Simulation summary

Calculations on Zn7HgSe7Te (P3m1) with PET-OMAD-S (machine-learned potential) yield a conventional cell volume of 381.2 Å³ and a number of formula units Z of 1.
With r2SCAN, we obtain for SrCu5P2 (Immm) a conventional cell volume of 239.4 Å³ and a number of atoms in the cell of 16.
With r2SCAN, we obtain for CaAl2La (Fm-3m) a conventional cell volume (Z = 4) of 427.1 Å³.
Calculations on cinnabar-phase cadmium(II) telluride with Stillinger-Weber (force field) yield a conventional cell volume (Z = 3) of 195.0 Å³.
With PBEsol, we obtain for Na2LaBiTe2S2 (P2/m) a conventional cell volume of 232.8 Å³ and a number of formula units Z of 1.
With r2SCAN+D4, we obtain for HgMoO4 (I41/amd) a conventional cell volume of 354.7 Å³ and a number of formula units Z of 4.
With r2SCAN, we obtain for MgHfIrAl (F-43m) a conventional cell volume of 266.5 Å³ and a number of atoms in the cell of 16.
With r2SCAN, we obtain for thortveitite-type Sc2Ge2O7 (C2/m) a conventional cell volume of 276.2 Å³ and a number of atoms in the cell of 22.